First-principles data

[r2SCAN+U] MnP3O9 [P-1]: unit cell volume (26 atoms) = 324.2 Å³, volume per atom = 12.47 Å³
[DFT (PBEsol)] ordered Ir2Te1.25S1.75 [P1]: cell volume = 367.9 Å³, number of atoms in the cell = 20
[DFT (PBEsol)] Al6Cu4CoRu [P2/m]: unit cell volume = 162.4 Å³, number of atoms in the cell = 12, volume per atom = 13.53 Å³
[HSE12] AlCu2Ti [P4/mmm]: conventional cell volume (4 atoms) = 55.26 Å³
[r2SCAN+D3(BJ)] CdCu2GeSSe3 [Cm]: conventional cell volume = 349.2 Å³, number of formula units Z = 2
[Stillinger-Weber (force field)] ordered Cd0.75Zn0.25S0.75Te0.25 [P3m1]: volume of the conventional unit cell (8 atoms) = 202.9 Å³
[r2SCAN+rVV10] PbBa2 [Fm-3m]: volume of the conventional unit cell (12 atoms) = 597.7 Å³, volume per atom = 49.81 Å³
[r2SCAN meta-GGA] Pd14CoScTh4 [C2/m]: volume of the unit cell (40 atoms) = 708.4 Å³
[PET-OMat-S (machine-learned potential)] GaB4As5 [Imm2]: unit cell volume = 312.5 Å³, number of atoms in the cell = 20
[MACE-MPA-0 (machine-learned potential)] CoNbSi [P-62m]: volume of the conventional unit cell (9 atoms) = 120.9 Å³, volume per atom = 13.44 Å³
[PBEsol+D3(BJ)] AlGa2NAs2 [I-4m2]: cell volume = 218.1 Å³, number of formula units Z = 2
[optB88-vdW] wolframite-type WMgO4 [P2/c]: cell volume (12 atoms) = 133.4 Å³